DFT results

[PBEsol] KIrSe2 (space group R3m) (remark: without LO-TO splitting): highest-frequency Γ mode without LO–TO splitting = 221 1/cm
[PET-OMat-S (machine-learned potential)] zinc-blende BeSe (space group F-43m), +1% biaxial strain in the (001) plane: cell volume per atom = 17.6 Å3/atom
[HSE06] K2MnCr2Te6 (space group C2/m): calculated bandgap energy = 0.00 eV
[HSE06] K2ZrTeS2 (space group Cmcm): calculated Eg (direct) = 1.68 eV, calculated band gap including spin-orbit coupling = 1.64 eV, calculated spin-orbit-corrected direct band-gap energy = 1.64 eV
[r²SCAN] Y5Ga2 (space group C2/c): Vzz(Ga) = 4.20 ×10²¹ V/m², Ga-site field-gradient asymmetry parameter = 0.88, Ga NQCC (absolute value) = 17.4 MHz, highest ν_NQR(Ga) = 9.73 MHz
[r²SCAN] Sc4IrPd3 (space group P4/mmm): saturation magnetic polarisation Js = 0.005 T, electron spin polarisation at εF = 7 %
[r2SCAN+rVV10] CuAu-I ordered In0.5Ga0.5As: shear modulus = 36 GPa, Young's modulus (Y) = 91 GPa
[HSE06+SOC] scheelite-type ScVO4 (space group I41/a), hole-type charge carriers: (PF/τ)_max (300 K) = 23 ×10¹⁰ W/(m K² s), (PF/τ)_max (600 K) = 41 ×10¹⁰ W/(m K² s), (PF/τ)_max (900 K) = 47 ×10¹⁰ W/(m K² s)
[r²SCAN] half-Heusler TiCoSb (space group F-43m): slope of the CB edge energy vs. temperature at T = 300 K in a fixed cell = -0.14 meV/K, zero-point renormalization of the conduction band minimum at fixed lattice parameters = -37 meV, CB edge energy shift ΔEc at 300 K excluding lattice expansion = -62 meV
[r2SCAN+SOC] Rb2Tl2CdF6 (space group C2/m): valence-band spin splitting = 0.00 meV, valence-band spin-splitting strength αv = 0.00 eV Å, conduction band spin-splitting energy = 0.00 meV, CB spin-splitting coefficient α = 0.00 eV Å
[r2SCAN+rVV10] RbFe2Se3 (space group Cmcm): shear modulus = 12.9 GPa, Young's modulus (Y) = 32.6 GPa, Poisson ratio = 0.26, D_calc = 4.64 g/cm3, K = 21.5 GPa, universal elastic anisotropy index = 1.1
[PBEsol] Cr2Ni (space group Fd-3m), on the lattice of Cr2Ir: frequency of the lowest Γ-point optical mode (negative values denote imaginary frequencies) = 133.5 1/cm